Simulation summary

When Ti$_5$Al$_2$C$_3$ MAX phase (under uniaxial strain of +2% in the [11$\bar{2}$0] direction) is calculated with HISS, the DOS within ~0.2 eV of E$_F$ is 0.214 states/eV per atom, the total energy per atom referenced to zero strain is 5.877 meV atom⁻¹ and the uniaxial stress (+ tensile, − compressive) is 7.183 GPa.